Calculated properties

NiPbK2F6 in Pmmn was studied in r2SCAN+U, where its energy above the ground-state hull equals 62 meV per atom, its mass per unit volume equals 4.52 g/cm³ and its formation energy with SOC equals -2.608 eV per atom.
CdLi2SiSe4 in I-4 was studied in PBEsol+D3(BJ) (remark: doubtful: it includes the strain energy of another functional's geometry), where its formation enthalpy equals -0.8 eV per atom.
Ga3IrLa3Si2 in P-62m was studied in r2SCAN meta-GGA, where its formation enthalpy equals -0.8 eV per atom.
Within r2SCAN meta-GGA, AgAl4 in I4/m is found to have a formation enthalpy of 0.0 eV per atom.
the ZnMg2As2(10-10) surface in P3m1 (half a layer of Mg termination above ZnAs, from the bulk band edges) was studied in r2SCAN meta-GGA, where its surface ionisation energy equals 4.1 eV.
Within HISS, NbTiP2 in P-3m1 is found to have a lowest optical-branch frequency at the BZ center (negative for an imaginary mode) of 225.2 cm⁻¹.
Interstitial germanium (Ge_i) in monoclinic copper germanium sulfide (at the allowed chemical potentials that minimize its formation energy) was studied in r2SCAN with HSE06 band edges (remark: further charges may be stable), where its formation energy in the 0 charge state with the Fermi level at the valence band maximum equals 3.15 eV.
Within r2SCAN+rVV10, CuBiO2 in P21/m (for T = 600 K) is found to have an a-axis lattice thermal conductivity of a single 100 nm grain of 2.1 W m⁻¹ K⁻¹, a lattice thermal conductivity along the b axis within a single 100 nm grain of 2.7 W m⁻¹ K⁻¹ and a phonon thermal conductivity in the c direction inside one 100 nm grain of 1.6 W m⁻¹ K⁻¹.
a titanium cobalt antimonide (110)/lanthanum lutetium oxide (100) stack was studied in r2SCAN+rVV10 with HSE06 band edges, where its valence band step from LaLuO3 to TiCoSb equals 3.08 eV and its conduction band step from LaLuO3 to TiCoSb equals -2.08 eV.
ZnFr2Ge in Cmcm was studied in r2SCAN shifted to the HSE06 gap, where its calculated offset of the absorption onset above the band gap equals 0.61 eV, its photon energy hν at the 10 per micron onset of direct absorption equals 1.25 eV, its α_direct at λ = 589 nm equals 43 per μm and its ideal PCE at 0.5 μm absorber thickness (direct transitions only) equals 5.6 %.
Bi2Sr2O5 in Pnma (for T = 300 K) was studied in r2SCAN meta-GGA, where its κ_ph equals 3.0 W m⁻¹ K⁻¹, its lattice contribution to thermal conductivity in the isotopically pure limit equals 3.0 W m⁻¹ K⁻¹, its κ_L at 100 nm grain size equals 2.0 W m⁻¹ K⁻¹, its lattice thermal diffusivity equals 1.6 mm²/s, its volumetric heat capacity at constant volume equals 1.87 MJ/(m³ K) and its heat-capacity-weighted anharmonic linewidth-to-frequency ratio in percent equals 3.0.
AgSe2 in Pa-3 was studied in r2SCAN+rVV10, where its mass per unit volume equals 6.51 g/cm³, its energy above the lowest-energy combination of other phases equals -25 meV per atom, its E_coh equals 2.95 eV per atom and its N(E_F) equals 0.49 per eV per atom.